Computed values

- Y2Hf2N3 (C2/m, #12): DFT-r2SCAN shortest distance between two atoms 2.185 Å